DFT results

Crystal  Space group  Theory  Energy relative to the P42/mnm structure [meV/atom]
MgS (magnesium sulfide)  No. 186  LDA  -33.08